DFT results

Task: estimate the r²SCAN result for Ta2PtGa3 (P63/mmc).
Answer: optical reflectivity R at 450 nm 50 %, optical reflectivity R at 550 nm 48 %, optical reflectivity R at 633 nm 47 % and optical reflectivity R at 650 nm 47 %

Task: estimate the r²SCAN result for cubic intermetallic CrZn$_{6}$ (Fm$\bar{3}$m).
Answer: optical reflectivity R at 450 nm 63 %, optical reflectivity R at 550 nm 61 %, optical reflectivity R at 633 nm 62 % and optical reflectivity R at 650 nm 61 %

Task: estimate the r²SCAN result for tetragonal scandium zirconium phosphide (Sc$_{2}$ZrP$_{2}$) (P4/mbm).
Answer: optical reflectivity R at 450 nm 40 %, optical reflectivity R at 550 nm 45 %, optical reflectivity R at 633 nm 44 % and optical reflectivity R at 650 nm 44 %

Q: What does r²SCAN give for hexagonal intermetallic Sc$_{6}$RhAl$_{2}$ (P$\bar{6}$2m)?
A: The optical reflectivity R at 450 nm is 41 %, the optical reflectivity R at 550 nm is 45 %, the optical reflectivity R at 633 nm is 50 % and the optical reflectivity R at 650 nm is 51 %.

Task: estimate the r²SCAN result for hexagonal intermetallic CaPd$_{4}$In$_{6}$ (P$\bar{6}$m2).
Answer: optical reflectivity R at 450 nm 55 %, optical reflectivity R at 550 nm 69 %, optical reflectivity R at 633 nm 74 % and optical reflectivity R at 650 nm 74 %

Task: estimate the r2SCAN+rVV10 result for tetragonal intermetallic LaMgBi$_{2}$ (P4/nmm).
Answer: optical reflectivity R at 450 nm 48 %, optical reflectivity R at 550 nm 44 %, optical reflectivity R at 633 nm 38 % and optical reflectivity R at 650 nm 38 %

Task: estimate the r2SCAN+rVV10 result for monoclinic calcium silver nitride (Ca$_{5}$Ag$_{2}$N$_{2}$) (C2/m).
Answer: optical reflectivity R at 450 nm 45 %, optical reflectivity R at 550 nm 46 %, optical reflectivity R at 633 nm 44 % and optical reflectivity R at 650 nm 43 %

Task: estimate the r²SCAN result for orthorhombic Ni$_{5}$GeAs$_{2}$ (Immm).
Answer: optical reflectivity R at 450 nm 43 %, optical reflectivity R at 550 nm 57 %, optical reflectivity R at 633 nm 60 % and optical reflectivity R at 650 nm 60 %

Q: What does r²SCAN give for monoclinic intermetallic MgPd$_{3}$Pt$_{2}$ (P2$_{1}$/m)?
A: The optical reflectivity R at 450 nm is 60 %, the optical reflectivity R at 550 nm is 65 %, the optical reflectivity R at 633 nm is 69 % and the optical reflectivity R at 650 nm is 70 %.

Task: estimate the r²SCAN result for hexagonal intermetallic LaPd$_{4}$Zn$_{6}$ (P$\bar{6}$m2).
Answer: optical reflectivity R at 450 nm 55 %, optical reflectivity R at 550 nm 74 %, optical reflectivity R at 633 nm 81 % and optical reflectivity R at 650 nm 81 %

Task: estimate the r²SCAN result for orthorhombic barium strontium copper silicide (BaSrCuSi$_{3}$) (Fmmm).
Answer: optical reflectivity R at 450 nm 40 %, optical reflectivity R at 550 nm 39 %, optical reflectivity R at 633 nm 36 % and optical reflectivity R at 650 nm 36 %

Q: What does r²SCAN give for YCrAl5 (P4/mmm)?
A: The optical reflectivity R at 450 nm is 52 %, the optical reflectivity R at 550 nm is 51 %, the optical reflectivity R at 633 nm is 52 % and the optical reflectivity R at 650 nm is 53 %.

Q: What does r²SCAN give for cubic intermetallic Sr$_{4}$Au (Pm$\bar{3}$m)?
A: The optical reflectivity R at 450 nm is 49 %, the optical reflectivity R at 550 nm is 75 %, the optical reflectivity R at 633 nm is 77 % and the optical reflectivity R at 650 nm is 77 %.

Task: estimate the r²SCAN result for cubic intermetallic Zr$_{7}$Sn (Fm$\bar{3}$m).
Answer: optical reflectivity R at 450 nm 54 %, optical reflectivity R at 550 nm 52 %, optical reflectivity R at 633 nm 53 % and optical reflectivity R at 650 nm 54 %

Task: estimate the r²SCAN result for rhombohedral intermetallic Ni$_{3}$Ga$_{2}$ (R$\bar{3}$m).
Answer: optical reflectivity R at 450 nm 36 %, optical reflectivity R at 550 nm 44 %, optical reflectivity R at 633 nm 54 % and optical reflectivity R at 650 nm 55 %

Task: estimate the r2SCAN+rVV10 result for BaSr2SiO (P4/mmm).
Answer: optical reflectivity R at 450 nm 36 %, optical reflectivity R at 550 nm 36 %, optical reflectivity R at 633 nm 35 % and optical reflectivity R at 650 nm 35 %